Compound, Method, Remark, Result, experimental value
film of I-42d CuGaSe2(110) on F-43m AlAs(110), r²SCAN+rVV10, -, valence-band offset (CuGaSe2 minus AlAs) 0.51 eV, -
film of Pnma BaCO3(101) on F-43m AlP(100), r²SCAN+rVV10 with HSE06 band edges, -, valence-band offset (BaCO3 minus AlP) -3.09 eV; conduction-band offset (BaCO3 minus AlP) 0.909 eV, -
film of Fm-3m BaO(100) on R-3m Al4C3(0001), r²SCAN+rVV10 with HSE06 band edges, -, valence-band offset (BaO minus Al4C3) -1.64 eV; conduction-band offset (BaO minus Al4C3) -0.561 eV, -
film of P4mm BaTiO3(110) on P42/mnm ZnF2(100), r²SCAN+rVV10 with HSE06 band edges, -, valence-band offset (BaTiO3 minus ZnF2) 2.16 eV; conduction-band offset (BaTiO3 minus ZnF2) -0.71 eV, -
film of R-3c Ga2O3(01-12) on P2/c ScNbO4(010), r²SCAN+rVV10 with HSE06 band edges, -, valence-band offset (Ga2O3 minus ScNbO4) 0.670 eV; conduction-band offset (Ga2O3 minus ScNbO4) 0.168 eV, -
film of Immm CsS(011) on P63/mmc BN(0001), r²SCAN+rVV10 with HSE06 band edges, -, valence-band offset (CsS minus BN) 3.05 eV; conduction-band offset (CsS minus BN) 0.236 eV, -
film of Cmcm Ta3N5(001) on F-43m LuNiSb(110), r²SCAN+rVV10 with HSE06 band edges, -, valence-band offset (Ta3N5 minus LuNiSb) -2.25 eV; conduction-band offset (Ta3N5 minus LuNiSb) -0.356 eV, -
film of Pnma YAlO3(001) on R-3m NaN3(01-12), r²SCAN+rVV10 with HSE06 band edges, -, valence-band offset (YAlO3 minus NaN3) -0.215 eV; conduction-band offset (YAlO3 minus NaN3) 1.91 eV, -
I41/a SrWO4(101) on P61 In2Se3(10-10), r²SCAN+rVV10 with HSE06 band edges, -, valence-band offset (SrWO4 minus In2Se3) -1.94 eV; conduction-band offset (SrWO4 minus In2Se3) 2.15 eV, -
film of C2/c Y2GeO5(20-1) on I41/amd HfSiO4(100), r²SCAN+rVV10 with HSE06 band edges, -, valence-band offset (Y2GeO5 minus HfSiO4) 0.685 eV; conduction-band offset (Y2GeO5 minus HfSiO4) -0.743 eV, -
film of P4/nmm AgLaOS(001) on C2/m Sc2Si2O7(110), r²SCAN+rVV10 with HSE06 band edges, -, valence-band offset (AgLaOS minus Sc2Si2O7) 3.47 eV; conduction-band offset (AgLaOS minus Sc2Si2O7) -0.522 eV, -
R-3m RbLaSe2(10-11) on F-43m InP(110), r²SCAN+rVV10 with HSE06 band edges, -, valence-band offset (RbLaSe2 minus InP) -0.782 eV; conduction-band offset (RbLaSe2 minus InP) 0.707 eV, -
film of P41212 SiO2(100) on I-42m Cu2ZnGeSe4(101), r²SCAN+rVV10 with HSE06 band edges, -, valence-band offset (SiO2 minus Cu2ZnGeSe4) -4.12 eV; conduction-band offset (SiO2 minus Cu2ZnGeSe4) 2.64 eV, -
C2/m AlWO4(20-1) on P63/mmc WS2(0001), r²SCAN+rVV10 with HSE06 band edges, -, valence-band offset (AlWO4 minus WS2) -1.62 eV; conduction-band offset (AlWO4 minus WS2) -0.80 eV, -
film of Cmc21 Al4CO4(010) on C2/m Al2O3(100), r²SCAN+rVV10 with HSE06 band edges, -, valence-band offset (Al4CO4 minus Al2O3) -0.09 eV; conduction-band offset (Al4CO4 minus Al2O3) -1.52 eV, -
film of Fm-3m LiH(100) on Cmce Ba2PdF6(100), r²SCAN+rVV10 with HSE06 band edges, -, valence-band offset (LiH minus Ba2PdF6) 2.40 eV; conduction-band offset (LiH minus Ba2PdF6) 2.34 eV, -
film of P63/mmc Mg3BN3(10-12) on Pnma GeS(100), r²SCAN+rVV10 with HSE06 band edges, -, valence-band offset (Mg3BN3 minus GeS) -0.98 eV; conduction-band offset (Mg3BN3 minus GeS) -0.09 eV, -
F-43m AlAs(110) on F-43m ZnSe(110), r²SCAN+rVV10 with HSE06 band edges, -, valence-band offset (AlAs minus ZnSe) 0.57 eV; conduction-band offset (AlAs minus ZnSe) 0.20 eV, "the interface of AlAs with ZnSe: valence band offset = 0.2 eV (in size, (001) face, Se-rich interface)"
film of P63/mmc LaSeF(10-10) on Pc Ag2ZnSiS4(010), r²SCAN+rVV10 with HSE06 band edges, -, valence-band offset (LaSeF minus Ag2ZnSiS4) 0.379 eV; conduction-band offset (LaSeF minus Ag2ZnSiS4) -0.153 eV, -
film of P-1 HfZrO4(110) [baddeleyite (110)] on P42/mnm ZnF2(101), r²SCAN+rVV10 with HSE06 band edges, -, valence-band offset (HfZrO4 minus ZnF2) 1.42 eV; conduction-band offset (HfZrO4 minus ZnF2) 0.636 eV, -
film of R3m BaTiO3(11-20) on I-42d CuAlSe2(110), r²SCAN+rVV10 with HSE06 band edges, -, valence-band offset (BaTiO3 minus CuAlSe2) -2.84 eV; conduction-band offset (BaTiO3 minus CuAlSe2) -1.48 eV, -
Fm-3m K2PdCl6(100) on Fm-3m LaP(100), r²SCAN+rVV10 with HSE06 band edges, -, valence-band offset (K2PdCl6 minus LaP) -1.88 eV; conduction-band offset (K2PdCl6 minus LaP) 0.185 eV, -
P-3m1 CaI2(0001) on C2/c GdNbO4(22-1), r²SCAN+rVV10 with HSE06 band edges, 4f levels left out, valence-band offset (CaI2 minus GdNbO4) 1.17 eV; conduction-band offset (CaI2 minus GdNbO4) 0.263 eV, -
"film of F-43m BeTe(100) on I-42d ZnSnAs2(100), fit 3", hybrid DFT (HSE06), not checked against measurements, valence-band offset (BeTe minus ZnSnAs2) -0.14 eV; conduction-band offset (BeTe minus ZnSnAs2) 1.58 eV, -